Computed values

At the r2SCAN+rVV10 level, CsHf<sub>2</sub>Cl<sub>9</sub> (P2/c) shows a total magnetic moment of 0.00 μB per formula unit.
At the r2SCAN+rVV10 level, Sc3Sb2 (P4/nmm) (remark: the magnetic order is undecided) shows a total magnetic moment of 0.51 μB per formula unit.
According to r2SCAN, Al<sub>4</sub>Zr<sub>12</sub>N<sub>9</sub> (P-62m) has a total magnetic moment of 0.00 μB per formula unit.
According to MVS, CoNi<sub>3</sub>Cu<sub>2</sub> (P-3m1) has a total magnetic moment of 3.98 μB per formula unit.
According to r2SCAN+rVV10, Zn<sub>4</sub>Be<sub>12</sub>Se<sub>15</sub> (I-43m) has a total magnetic moment of 0.00 μB per formula unit.
According to r2SCAN+rVV10, ZnCdCuO<sub>3</sub> (P4mm) has a total magnetic moment of 0.20 μB per formula unit.
At the LDA level, MnSiCl<sub>6</sub> (R3) (remark: another spin order may be lower) shows a total magnetic moment of 5.00 μB per formula unit.
At the PBEsol level, V3Mn3Sn2 (P-6m2) (remark: another spin order may be lower) shows a total magnetic moment of 3.59 μB per formula unit.
At the r2SCAN+rVV10 level, YCo4Sn3Sb9 (Cm) shows a total magnetic moment of 0.00 μB per formula unit.
According to r2SCAN+U+rVV10, AgMnRuBr<sub>6</sub> (P312) has a total magnetic moment of 0.00 μB per formula unit.
According to r2SCAN, molybdenum trioxide (MoO<sub>3</sub>) (P-1) has a total magnetic moment of 0.00 μB per formula unit.
According to r2SCAN, Mg<sub>4</sub>Al<sub>6</sub>O<sub>12</sub>S (I-43m) has a total magnetic moment of 0.00 μB per formula unit.
At the r2SCAN+rVV10 level, Cd<sub>5</sub>Sb<sub>2</sub>Br<sub>4</sub> (I-4) shows a total magnetic moment of 0.00 μB per formula unit.
According to PBEsol, NaLi<sub>2</sub>MoO<sub>4</sub> (I-4) (remark: another spin order may be lower) has a total magnetic moment of 1.00 μB per formula unit.
According to r2SCAN, NaIrSe<sub>2</sub> (R-3m) has a total magnetic moment of 0.00 μB per formula unit.
At the r2SCAN level, ThSn(PO<sub>4</sub>)<sub>2</sub> (P-1) shows a total magnetic moment of 0.00 μB per formula unit.